Compound	Space group	Case	Theory	Remark	Result
Cu2Si2O5	I4/mmm	temperature: 300	Boltzmann equation in the hybrid HSE06	relaxed again to a c axis 42% longer than its try's	average phonon linewidth-to-frequency ratio at 300 K from the Boltzmann transport equation with HSE06 20.81 %
RhAuIn4	P4/mmm	(100) surface, ending in AuIn2 over RhIn2	DFT (r2SCAN)	-	workfunction 4.3 eV
BaGeOF4	Pbcm	Ba vacancy defect (Vac(Ba))	r2SCAN with HSE06 band edges	-	number of unpaired electrons per defect of charge -1 1; number of unpaired electrons per defect of charge -2 0.00
InGaAsP	R3m	n-type carriers	HSE06 with spin–orbit coupling	-	Seebeck coefficient α for a doping density of 1e+18/cm³ at 900 K -324 μV K⁻¹; Seebeck coefficient α for a doping density of 1e+19/cm³ at 900 K -178 μV K⁻¹; Seebeck coefficient α for a doping density of 1e+20/cm³ at 900 K -97 μV K⁻¹
AsTaO4	Pnc2	-	DFT (PBEsol)	-	formation energy per atom -2.1 eV/atom
Ti6C3N	C2	-	hybrid DFT (HSE06)	-	volume per atom 12 Å³/atom
C18H6Ca3O12	R-3	-	r2SCAN and r2SCAN+rVV10	-	low-frequency dielectric constant 5
Cd3Lu4Ga	P4/mmm	-	WC	doubtful: it includes the strain energy of another functional's geometry	formation energy per atom -0.4 eV/atom
BaPtTeO6	P312	at 300 K	DFT (r2SCAN)	-	median mean free path (MFP) of heat-conducting phonons 29 nm; median phonon group velocity (heat-carrying modes) 2.4 km/s; median lifetime of heat-carrying phonons 14 ps
Ni5B3(130) surface	Cmcm	no spin	DFT (r2SCAN)	-	workfunction 5.4 eV
Ni5Pd2Pt2	C2/m	-	hybrid DFT (HSE06)	-	theoretical bandgap energy 0.0 eV
cubic diamond (C)	-	C–S complex (C(i)–S(C))	hybrid DFT (HSE06)	the host may rearrange around S_C–C_i(0)	(0/1+) CTL above the VBM 0.89 eV; donor ionization energy (0/1+) 4.41 eV
CuSn	P6/mmm	-	hybrid DFT (HSE06)	-	softest optical mode frequency at q = 0 (negative if unstable) 34.47 cm-1
Sr2Au4ZnGe3	P-4m2	-	DFT (r2SCAN)	-	Fermi-level DOS projected onto Sr 4d orbitals (per eV per Sr atom) 0.54; Fermi-level DOS projected onto Au 5d orbitals (per eV per Au atom) 0.12; Fermi-level DOS projected onto Zn 3d orbitals (per eV per Zn atom) 0.006; Fermi-level DOS projected onto Ge 4s orbitals (per eV per Ge atom) 0.056; Fermi-level DOS projected onto Ge 4p orbitals (per eV per Ge atom) 0.52
Zr2MoAu	P4/mmm	neutral Mo vacancy, 32-atom cell, from the pure elements	DFT (r2SCAN)	-	E_f 1.4 eV
Tl3ScPu2Te6	C2/m	-	r2SCAN+rVV10	-	out-of-plane hole effective mass (⊥ ab) 0.43 m_e; hole effective mass along the b axis 0.73 m_e; hole mass along the a-axis 0.76 m_e